We ran LDA on the CuSbTe(100) surface (Pnma) (12.8 Å thick) (remark: doubtful: it includes the strain energy of another functional's geometry) and found that its surface energy σ is 0.5 J m-2.
We ran MEAM (force field) on the Co3Mn(11-20) surface (P-6m2) (6.1 Å thick) and found that its surface energy σ is 1.9 J m-2.
When the (211) surface of Zr4ZnSi (P4/mcc) is calculated with r2SCAN, the surface energy σ is 1.8 J m-2.
When the LaCF(010) surface (C2/m) (outermost layer LaCF, subsurface LaCF) is calculated with r2SCAN, the surface energy σ is 1.0 J m-2.
We ran HSEsol+SOC on the LaAsP(110) surface (P21/c) (10.1 Å thick) (remark: doubtful: it includes the strain energy of another functional's geometry) and found that its surface energy σ is 1.2 J m-2.
When the In3ZnLa4(100) surface (P4/mmm) (outermost layer half a layer of La, subsurface ZnIn3) is calculated with r2SCAN, the surface energy σ is 1.2 J m-2.
When the RuP3(100) surface (P-1) (outermost layer P, subsurface 2 P) is calculated with r2SCAN, the surface energy σ is 1.3 J m-2.
When the Ta2La2BaN6(101) surface (I4/mmm) (outermost layer half a layer of Ba, subsurface N) is calculated with r2SCAN, the surface energy σ is 1.1 J m-2.
When the FeMnCuO4(103) surface (P4122) is calculated with r2SCAN (remark: may be polar), the surface energy σ is 1.2 J m-2.
We ran r2SCAN on the (331) surface of Ni7As (Fm-3m) and found that its surface energy σ is 2.0 J m-2.
When the (001) surface of NbO(AsO4) (P4/n) is calculated with r2SCAN, the surface energy σ is 0.4 J m-2.
When the WSnCu6S8(101) surface (P-4m2) is calculated with r2SCAN, the surface energy σ is 0.5 J m-2.
We ran r2SCAN on the AlCo4Mn3(211) surface (I4/mmm) and found that its surface energy σ is 2.4 J m-2.
When the Nb5Ba2O9(101) surface (P4/mmm) (outermost layer half a layer of NbO, subsurface BaNbO) is calculated with r2SCAN, the surface energy σ is 1.8 J m-2.
When the ZnPtHfMg(110) surface (F-43m) (9.1 Å thick) is calculated with PET-OMAD-S (machine-learned potential), the surface energy σ is 1.4 J m-2.
When the VBa2S4(10-1) surface (P21/m) (outermost layer Ba, subsurface S) is calculated with r2SCAN+rVV10, the surface energy σ is 0.4 J m-2.